Calculated properties

Ni2AgAl5 (P2) by PBEsol -> unit cell volume 111.6 Å³, number of atoms in the cell 8
Cs2PtAs4 (P42/mmc) by r2SCAN -> unit cell volume (14 atoms) 486.1 Å³